DFT results

compound	space group	case	theory	remark	result	observed
SrRh₃P₂	C2/m, No. 12	-	r2SCAN meta-GGA	-	calculated band gap 0.00 eV	-
Bi₂AsS	R3̄m, No. 166	-	DFT (PBEsol)	-	lowest optical phonon at the zone centre (negative if imaginary) 51.70 cm⁻¹	-
CaCuRuGe₂	I4̄m2, No. 119	-	MACE-MPA-0 (machine-learned potential)	without LO-TO splitting	highest zone-center phonon frequency 214 cm-1	-
SrYMg4Pt2	Amm2	-1% uniaxial strain along [100]	r2SCAN meta-GGA	-	volume 22.9 Å³/atom	-
ZnSeF	C2, No. 5	-	r2SCAN meta-GGA	-	formation energy -1.46 eV/atom	-
Ca4Hf4O11	Pm	-	r2SCAN meta-GGA	-	electron Frohlich coupling 2.41; electron polaron binding 161 meV; electron polaron mass 1.5 m_e; hole Frohlich coupling 1.95; hole polaron binding 131 meV; hole polaron mass 0.93 m_e	-
Li₅VO₄	P1̄, No. 2	-	r2SCAN meta-GGA	-	mean field temperature 159 K; Curie Weiss temperature -154 K; magnon bandwidth 43 meV; fastest magnon speed 20 km/s	-
MgSb₂O₄	P4₂/mbc, No. 135	nickel atom occupying a magnesium lattice site	HSE06 hybrid DFT	-	transition level above valence band (+1/0) 0.18 eV; transition level below conduction band (+1/0) 3.24 eV	-
WMoS₃Se	-	nanosheet, uniaxial strain εyy = -2%, y in-plane and ⊥ shortest lattice vector	Stillinger-Weber (force field)	-	energy relative to the unstrained cell 4.039 meV/atom; uniaxial stress, positive in tension -2.247 N/m	-
Tutton salt Rb₂Ni(SeO₄)₂·6H₂O	-	(102̄) face, a half-occupied layer of H termination above a half-occupied layer of H and H, from the bulk band edges	HSE06 hybrid DFT	-	surface electron affinity 1.70 eV	-
BiO₂	C2/c, No. 15	nitrogen atom occupying an oxygen lattice site, 8f (0.18, 0.44, 0.66), at equilibrium with the competing phases the host would decompose into	r²SCAN with HSE06 band edges	further charges may be stable	formation energy with Fermi level at valence band top (charge +1) 3.86 eV; formation energy with Fermi level at valence band top (charge -1) 7.33 eV	-
La₆MgZn	I4/mmm, No. 139	-	r2SCAN meta-GGA	-	states at the Fermi level 0.75 per eV per atom	-
C₁₀H₁₀F₂O₄S₂	P1̄, No. 2	-	r²SCAN+rVV10	-	shear modulus 7.2 GPa; Young's modulus 18.4 GPa; Poisson ratio 0.27; density 1.79 g/cm³; hydrostatic bulk modulus 13.2 GPa; universal anisotropy index 1.0	-
Li₂CuP₄O₁₂	P1̄, No. 2	-	r2SCAN meta-GGA	-	electron density of states mass 15 m_e; effective density of conduction states at 300 K 1.4e+21 per cm³; distance to the next conduction band of its spin 3.45 eV; distance to the conduction bottom of the other spin 3.43 eV; hole mass 4.3 m_e; hole density of states mass 5.2 m_e	-
Cu3Au-type CrPt₃	-	-	HSE06 hybrid DFT	-	density of states within about 0.4 eV of the Fermi level 0.827 states/eV per atom; spin polarisation near the Fermi level 48.54 %; largest spin moment on one atom 3.471 μB	ordered moment 2.22 μB (for Cr, 300 K, ordered alloy)
Rb3SrPb2F9	P-3m1	-	r²SCAN shifted to the HSE06 gap + SOC	-	refractive index at long wavelengths 1.57; electronic permittivity 2.46; refractive index at 589 nm 1.60; birefringence at long wavelengths 0.003; birefringence at 589 nm 0.005; Abbe number 29	-
AgBC₄P₄	P4̄3m, No. 215	-	DFT (PBEsol)	-	mean electron effective mass 1.81 m_e	-
V₅Pt	Cmmm, No. 65	-	DFT (PBEsol)	-	elastic Debye temperature 414.2 K	-
Ta₂S	Pbcm, No. 57	(001) face, S termination above Ta	r2SCAN meta-GGA	-	work function 4.93 eV	-
Hf₄ZnIn₃	I4/mmm, No. 139	-	PET-OMat-S (machine-learned potential)	-	shear modulus (Hill average) 45.85 GPa; Young's modulus (Hill average) 119.2 GPa; elastic constant C11 139.4 GPa; elastic constant C12 83.42 GPa; elastic constant C13 75.78 GPa; elastic constant C33 146.0 GPa	-
Pt₂RhGe	Fmmm, No. 69	-	r2SCAN meta-GGA	-	colour CIELAB (L*) 81; colour CIELAB (a*) 0.00; colour CIELAB (b*) 0.00; colour CIELAB (C*) 0.00	-
AgZn₈Ga₂	C2/m, No. 12	-	r2SCAN meta-GGA	-	interband ε2 (0.5 eV) 156; interband ε2 (0.75 eV) 84; interband ε2 (1 eV) 69; interband ε2 (1.25 eV) 52; interband ε2 (1.5 eV) 38; interband ε2 (2 eV) 23	-
chalcopyrite CdSnP2	I-42d	-	r2SCAN meta-GGA	-	density 4.77 g/cm³; energy above competing phases -26 meV/atom; cohesive energy 2.95 eV/atom	density 4.86 g/cm³ (chalcopyrite, from lattice constants)
Zn3ScGaO6	R3m	-	r2SCAN meta-GGA	-	bulk over shear modulus 2.96; longitudinal sound speed 6.81 km/s; transverse sound speed 3.29 km/s; mean sound speed 3.70 km/s; Debye temperature 488 K; minimum lattice thermal conductivity 1.5 W/(m K)	-